First-principles data

According to r2SCAN + SOC, monoclinic Cu2CdGeTe2S2 (C2, #5) (remark: The undoped crystal's own electrons and holes change the coefficient by 10 μV/K or more up to 10¹⁸ per cm³ at 600 K and up to 10¹⁹ at 900 K, and the second set's often at heavier doping and lower temperature too. Those values, of which some even have their sign reversed, hang on the gap, and on giving electrons and holes the same relaxation time. r2SCAN usually makes a gap too narrow. HSE06 gives these bands a gap of 0.97 eV) has a S (undoped, third-best conducting axis, 300 K) of -538 μV/K, a S (undoped, third-best conducting axis, 600 K) of -263 μV/K and a S (undoped, third-best conducting axis, 900 K) of -165 μV/K. At the r2SCAN+U level, Ru2VO4F2 (Pnnm) shows a mass density of 5.97 g/cm^3, an E_hull (compound itself excluded from the hull) of 79 meV/atom and a N(E_F) of 0.23 per eV per atom. According to r2SCAN+rVV10, SrAgBi2 (P4/nmm) has an electronic density of states N(E_F) with SO coupling of 0.56 per eV per atom. At the DFT (r2SCAN) level, Pd6CuTe (C2/m) shows a mass density of 11.21 g/cm^3, an E_hull (compound itself excluded from the hull) of 31 meV/atom, a cohesion energy of 4.00 eV per atom and a N(E_F) of 0.42 per eV per atom.